First-principles data

G₀W₀@r2SCAN (with r2SCAN's spin-orbit coupling added) predicts that BaBi₂Li₂Na₂ in No. 166 has a calculated least direct gap by G0W0 with spin-orbit coupling of 1.02 eV and a calculated excess of the least direct gap over the band gap by G0W0 with spin-orbit coupling of 0.24 eV.